First-principles data

Within r2SCAN+rVV10, In2Se3-tet/HfNBr bilayer is found to have a binding energy of 12.5 meV/Å², a spacing of 3.56 Å and an interface dipole of 0.0569 eV. phosphorene/MoSi₂N₄ bilayer was studied in r2SCAN+rVV10, where its binding energy equals 19.14 meV/Å², its spacing equals 3.463 Å and its interface dipole equals 0.158 eV. GaSe on PtSeTe was studied in r2SCAN+rVV10, where its binding energy equals 12.79 meV/Å², its spacing equals 3.714 Å and its interface dipole equals -0.01 eV. Within r2SCAN+rVV10, ZrSe2 on HfNBr is found to have a binding energy of 13.6 meV/Å², a spacing of 3.46 Å and an interface dipole of 0.103 eV. TiNBr on SnS was studied in r2SCAN+rVV10 (remark: unreliable, as it has next to no gap), where its binding energy equals 14.54 meV/Å², its spacing equals 3.395 Å and its interface dipole equals 0.722 eV. Within r2SCAN+rVV10, ZrNI/In2Se3-up bilayer (remark: unreliable, as it has next to no gap) is found to have a binding energy of 14.23 meV/Å² and a spacing of 3.638 Å. HfSe₂/HfSSe bilayer was studied in r2SCAN+rVV10, where its binding energy equals 13.86 meV/Å², its spacing equals 3.438 Å and its interface dipole equals 0.003 eV. Within r2SCAN+rVV10, ZrNCl/BiClTe bilayer is found to have a binding energy of 11.19 meV/Å², a spacing of 3.567 Å and an interface dipole of -0.065 eV. Within r2SCAN+rVV10, HfSSe/CdI₂ bilayer is found to have a binding energy of 11.37 meV/Å², a spacing of 3.63 Å and an interface dipole of 0.096 eV.